Q: What does HSE06+SOC give for holes in CuCd2InS4 in I-42m?
A: The highest power factor over relaxation time (300 K) is 17 ×10¹⁰ W/(m K² s), the highest power factor over relaxation time (600 K) is 43 ×10¹⁰ W/(m K² s) and the highest power factor over relaxation time (900 K) is 63 ×10¹⁰ W/(m K² s).

Task: estimate the r²SCAN result for SrPtGe (strontium platinum germanide) in P213.
Answer: shear modulus 22.3 GPa, Young's modulus 61.0 GPa, Poisson ratio 0.37, density 8.11 g/cm³, hydrostatic bulk modulus 78.3 GPa and universal anisotropy index 0.74

Q: What does PET-OMAD-S (machine-learned potential) give for ZrGaSn2 intermetallic in I4/mmm?
A: The volume is 20.8 Å³/atom.

Q: What does r²SCAN give for V4WFe5 intermetallic in P4/mmm?
A: The permittivity at 633 nm (ε1) is 0.96 and the permittivity at 633 nm (ε2) is 18.

Task: estimate the r2SCAN+rVV10 result for C9H8N2S5 in P-1.
Answer: calculated band gap 2.23 eV

Q: What does r²SCAN give for Ni7InAs2 (nickel indium arsenide) in I4/mmm?
A: The permittivity at 633 nm (ε1) is -8.1 and the permittivity at 633 nm (ε2) is 18.

Task: estimate the r²SCAN result for BaCu(CO3)F2 in P63/m.
Answer: rms displacement along one axis at 0 K (Ba) 0.038 Å, rms displacement along one axis at 0 K (Cu) 0.045 Å, rms displacement along one axis at 0 K (C) 0.051 Å, rms displacement along one axis at 0 K (O) 0.060 Å and rms displacement along one axis at 0 K (F) 0.067 Å

Q: What does r²SCAN give for WMo2Cr3 intermetallic in Cmmm?
A: The sizes of spin moments (with spin-orbit coupling, W) is 0.27 μB, the sizes of spin moments (with spin-orbit coupling, Mo) is 0.37 μB, the sizes of spin moments (with spin-orbit coupling, Cr) is 0.60 μB and the net spin moment (with spin-orbit coupling) is 0.57 μB per formula unit.

Task: estimate the r2SCAN+U result for potassium ferrite in Pbca.
Answer: mean Bader basin volume (K) 19.1 Å³, mean Bader basin volume (Fe) 9.8 Å³ and mean Bader basin volume (O) 16.8 Å³

Q: What does CAM-B3LYP+SOC give for In2Ti2O7 (indium titanium oxide) in C2/m (ε_biax = -3% in the (001) plane, all other strains zero) (remark: without LO-TO splitting)?
A: The highest zone-center phonon frequency is 968 cm-1.

Q: What does r2SCAN+rVV10 give for CsPSeS2 in Immm?
A: The mean Bader charge (Cs) is 0.82 e, the mean Bader charge (P) is 1.39 e, the mean Bader charge (Se) is -0.31 e and the mean Bader charge (S) is -0.95 e.

Q: What does r2SCAN+rVV10 give for Tl2Cu2USe4 in C2/m?
A: The electrons per atom (filled shells, U 5f) is 3.0, the band centre from the valence band top (filled shells, U 5f) is -0.92 eV, the electrons per atom (filled shells, Se 4p) is 4.5 and the band centre from the valence band top (filled shells, Se 4p) is -3.42 eV.